Computed values

Compound	Symmetry	Theory	Result	measured
tetragonal ScSbTe	I4/mmm, tetragonal	r2SCAN+rVV10	E_above_hull 83 meV/atom; cohesive energy (E_coh) 4.14 eV/atom; DOS at E_F 0.11 per eV per atom; unenhanced Sommerfeld coefficient γ 0.78 mJ/(mol K²); density ρ 6.41 g/cm3; formation energy per atom including spin-orbit coupling -0.966 eV/atom	-
cubic TiCo4Ga	F-43m, cubic	r2SCAN meta-GGA	E_above_hull 178 meV/atom; cohesive energy (E_coh) 4.57 eV/atom; DOS at E_F 1.36 per eV per atom; unenhanced Sommerfeld coefficient γ 19.26 mJ/(mol K²); density ρ 7.93 g/cm3	-
monoclinic ordered CuInSe1.5S0.5	C2, monoclinic	r2SCAN meta-GGA	constant-volume heat capacity at 50 K 37.6 J/(mol K); constant-volume heat capacity at 100 K 68.0 J/(mol K); constant-volume heat capacity at 200 K 89.2 J/(mol K); constant-volume heat capacity at 298 K 94.8 J/(mol K); constant-volume heat capacity at 600 K 98.4 J/(mol K); constant-volume heat capacity at 1000 K 99.2 J/(mol K)	-
cotunnite SrF2	-	DFT (PBEsol)	wavenumber of the lowest-lying optical phonon at the Brillouin zone centre (negative if imaginary) 54.40 cm^-1; mean linear thermal expansivity at 300 K 21.37 10⁻⁶/K; Grüneisen γ(300 K) 1.735; heat capacity C_p at 300 K 70.26 J/(mol K); third-law entropy at 298.15 K 85.83 J/(mol K)	SrF2 (Fm-3m): linear thermal expansion coefficient = 18.4 10⁻⁶/K (293 K), Grüneisen parameter = 1.62 (298 K, from thermal expansion, thermal and elastic data), heat capacity = 69.9 J/(mol K) (295 K), standard entropy = 82.1 J/(mol K) (298 K)